First-principles data

| crystal | symmetry | theory | result |
|---|---|---|---|
| Cs3NiO4 | Pnma | r2SCAN+U | cell volume V 736.6 Å³; number of atoms in the cell 32; volume per atom 23.02 Å³ |
| tetragonal CO2 | P4_2/mnm | optB88-vdW | cell volume V 81.48 Å³; number of formula units Z 2 |
| trigonal BaSr2Ti3O9 | P-3m1 | r2SCAN | cell volume V (15 atoms) 183.8 Å³ |
| Sr5CaSeTe5 | Cm | r2SCAN | cell volume V 858.9 Å³; number of atoms in the cell 24; volume per atom 35.79 Å³ |
| Sn | Pm-3m | PBEsol | cell volume V (1 atom) 27.92 Å³ |
| monoclinic In2Sn17 | C2 | r2SCAN+rVV10 | cell volume V 1370 Å³; number of formula units Z 2 |
| Th5C3H4 | Immm | r2SCAN | cell volume V 392.9 Å³; number of formula units Z 2; volume per atom 16.37 Å³ |
| tetragonal Mg2Mo4NiRh5 | I4/mmm | r2SCAN | cell volume V (Z = 2) 345.8 Å³ |
| rhombohedral LiAu2BiCl6 | R-3 | r2SCAN+D4 | cell volume V (hexagonal axes) 720.3 Å³; number of atoms in the cell 30; volume per atom 24.01 Å³ |
| tetragonal WFePt2 | P4/mmm | EAM (force field) | cell volume V (Z = 1) 58.68 Å³ |
| ZnSnN2 | P-4m2 | PET-OMAD-S (machine-learned potential) | cell volume V 53.55 Å³; number of atoms in the cell 4 |
| monoclinic Bi2AlGaO6 | Cm | revPBE0 | cell volume V 257.3 Å³; number of atoms in the cell 20 |